Simulation summary

Ba2SrNpO6 in No. 14 / HSE06 hybrid DFT / theoretical lowest direct bandgap: 4.37 eV
La4Bi2O9 in No. 1 / r²SCAN with HSE06 band edges / EC − EF at the n-type dopability limit: 1.78 eV
YbAc2Mg in No. 225 / r2SCAN meta-GGA / unscreened Drude plasma frequency ħω_p: 3.20 eV / energy of the lowest plasmon mode: 7.21 eV / solar absorptivity of the opaque material: 40 % / daylight transmittance of a 10 nm film: 19 % / mean ε2 over 800–2500 nm (interband only, no Drude term): 36
orthorhombic SrHfO3 in No. 62, V_{O} center, Wyckoff site 4c, atomic coordinates 0.48, 0.25, 0.57 / DD-RSH-CAM (remark: further charges may be stable) / trap level Et − Ev (2+/+): 4.41 eV / trap depth Ec − Et (2+/+): 2.80 eV / trap level Et − Ev (+/0): 5.29 eV / trap depth Ec − Et (+/0): 1.92 eV
HfZr3W8 in R3m / r2SCAN meta-GGA / spectral reflectance R(λ) at 450 nm: 61 % / spectral reflectance R(λ) at 550 nm: 59 % / spectral reflectance R(λ) at 633 nm: 58 % / spectral reflectance R(λ) at 650 nm: 58 %
chalcopyrite InGaP2 / r2SCAN meta-GGA / electron effective mass for density of states calculations: 0.11 m0 / conduction band effective density of states Nc at 300 K: 8.7e+17 cm⁻³ / splitting between the lowest and second-lowest conduction bands: 0.26 eV / mh*: 0.45 m0 / hole DOS effective mass: 1.1 m0 / effective density of states in the valence band at 300 K: 3e+19 cm⁻³
YPt8P2 in C2/m / r2SCAN meta-GGA / theoretical band gap with SOC: 0.00 eV
chalcopyrite AgInSe2, In_{i} center / HSE06 hybrid DFT (remark: further charges may be stable) / trap level Et − Ev (+/0): 0.92 eV / trap depth Ec − Et (+/0): 0.01 eV
Sc3OsZn2 in No. 65 / r2SCAN meta-GGA / plasma frequency ωp: 3.36 eV / Fermi velocity vF (rms): 4.37 ×10⁵ m/s / interconnect figure of merit ρλ: 20.6 ×10⁻¹⁶ Ω m² / smallest intraband plasma frequency: 2.53 eV / maximum Drude plasma frequency: 4.00 eV / product of resistivity and electron mean free path along the most favourable axis: 16.1 ×10⁻¹⁶ Ω m²
Ca3Zn4Al7 in C2/m / r2SCAN meta-GGA / interband imaginary permittivity ε″ at 0.5 eV: 84 / interband imaginary permittivity ε″ at 0.75 eV: 56 / interband imaginary permittivity ε″ at 1 eV: 45 / interband imaginary permittivity ε″ at 1.25 eV: 34 / interband imaginary permittivity ε″ at 1.5 eV: 29 / interband imaginary permittivity ε″ at 2 eV: 25
Al7AsSb6 in No. 119 / MACE-MPA-0 (machine-learned potential) / bulk modulus B0: 55 GPa
1L-molybdenum diselenide/1L-gallium(II) sulfide / r²SCAN+rVV10 with HSE06 band edges (remark: this method failed a lab check: barrier for holes) / VBO (GaS relative to MoSe2): -1.201 eV